First-principles data

r2SCAN run on Ag3F8 in #14 finished: highest phonon frequency = 604 cm-1, highest longitudinal phonon frequency at gamma = 604 cm-1, mean phonon frequency = 258 cm-1, Debye temperature of the mean phonon frequency = 496 K, widest phonon gap = 62 cm-1, zero point energy = 48.1 meV/atom
r2SCAN+rVV10 run on tetragonal Ba2OTe(001) on top of orthorhombic GeAsSe(001) finished: work of separation = 0.37 J/m², shortest distance across = 3.60 Å, interface dipole = -0.50 eV